Computed values

[r2SCAN + spin-orbit coupling] Yb4As2O (No. 139), free holes (remark: The undoped crystal's own electrons and holes change the coefficient by 10 μV/K or more up to 10²¹ per cm³ at 300 K, up to 10²¹ at 600 K and up to 10²¹ at 900 K, and the second set's often at heavier doping and lower temperature too. Those values, of which some even have their sign reversed, hang on the overlap, and on giving electrons and holes the same relaxation time. r2SCAN can close a real gap; The holes are so heavy that they may hop rather than move in bands, which the calculation assumes): Seebeck coefficient α for a doping density of 1e+18/cm³ at 900 K = -103 uV/K, Seebeck coefficient α for a doping density of 1e+19/cm³ at 900 K = -103 uV/K, Seebeck coefficient α for a doping density of 1e+20/cm³ at 900 K = -104 uV/K, Seebeck coefficient α for a doping density of 1e+21/cm³ at 900 K = -113 uV/K
[r2SCAN] Sc5Mg5Ag2 (C2/m): EFG tensor eigenvalue Vzz for Ag = 13.5 ×10²¹ V/m², electric field gradient asymmetry η at the silver nucleus = 0.01
[r2SCAN] CeNiAl intermetallic (No. 189): ε2 at 0.5 eV excluding the intraband (Drude) term = 57, ε2 at 0.75 eV excluding the intraband (Drude) term = 49, ε2 at 1 eV excluding the intraband (Drude) term = 43, ε2 at 1.25 eV excluding the intraband (Drude) term = 38, ε2 at 1.5 eV excluding the intraband (Drude) term = 33, ε2 at 2 eV excluding the intraband (Drude) term = 20
[HSE06+D3] Al2Cs3SbTe3 (No. 5): mean atomic volume = 39 Å³/atom
[r2SCAN with HSE06 band edges] Sc3Ga5O12 (Ia-3d), Sc vacancy: (+/−) transition level above the valence band = 1.16 eV, (+/−) transition level below the conduction band = 4.29 eV, (2−/3−) triple acceptor level above the valence band = 1.86 eV, (2−/3−) triple acceptor level below the conduction band = 3.58 eV
[r2SCAN] Sc8As3NS3 (No. 166): nearest-neighbour Sc–N distance = 2.31 Å, nearest-neighbour Sc–S distance = 2.62 Å, nearest-neighbour Sc–As distance = 2.63 Å
[PBEsol] rubidium lead rhodium fluoride (RbPbRhF6) (No. 216): theoretical band-gap energy = 1.8 eV
[r2SCAN] Sc2IrNi (Cmmm): mean atomic volume = 16 Å³/atom
[r2SCAN] cadmium zinc sulfide (CdZnS2) (No. 31): mean atomic volume = 22 Å³/atom
[r2SCAN] iron copper antimonide (FeCuSb6) (No. 12): g(EF) = 0.34 per eV per atom
[r2SCAN+SOC] La2AuZn4Al3 intermetallic (No. 115), Sn atom occupying an Al lattice site (5-fold site), 1-in-12 replacement: D(E) averaged from about 0.4 eV below to about 0.4 eV above EF = 0.421 states/eV per atom
[r2SCAN+U] sodium nickel indium chloride (NaNiInCl6) (No. 163): mh (∥ ab) = 4.5 m_e